DFT results

At the PET-OMAD-S+D3(BJ) (machine-learned potential) level, SrNiO3 (P63mc) shows a unit cell volume of 114.5 Å³, a number of atoms in the cell of 10 and a volume per atom of 11.45 Å³.
At the LDA level, TlF (thallium fluoride) (P4/nmm, #129) shows a unit cell volume of 75.66 Å³, a number of formula units Z of 2 and a volume per atom of 18.92 Å³.
At the PBEsol level, BaAgP (P63/mmc) shows a unit cell volume (6 atoms) of 150.2 Å³.
At the r²SCAN level, V3FeCo4 (Amm2, #38) shows a unit cell volume (Z = 2) of 186.4 Å³.
At the SCAN level, SiSn (F-43m, #216) shows a unit cell volume of 216.1 Å³, a number of formula units Z of 4 and a volume per atom of 27.01 Å³.
At the r²SCAN level, HfCuCd (P4/nmm, #129) shows a unit cell volume (Z = 2) of 111.3 Å³ and a volume per atom of 18.55 Å³.
According to r²SCAN, SrFeO3 (R-3m) has a unit cell volume (hexagonal axes) of 700.2 Å³, a number of formula units Z of 12 and a volume per atom of 11.67 Å³.
At the r²SCAN level, TiVIr6 (P-6m2, #187) shows a unit cell volume of 112.3 Å³ and a number of formula units Z of 1.
According to r²SCAN, Hf2ON2 (C2/m, #12) has a unit cell volume (20 atoms) of 269.8 Å³.
At the AM05 level, A15 Nb3Pb (Pm-3n) shows a unit cell volume of 149.0 Å³ and a number of formula units Z of 2.
At the PBE level, SiGe (Pnma) shows a unit cell volume (8 atoms) of 176.3 Å³ and a volume per atom of 22.04 Å³.
According to r²SCAN, Er2MoO6 (C2/c, #15) has a unit cell volume (Z = 8) of 889.2 Å³ and a volume per atom of 12.35 Å³.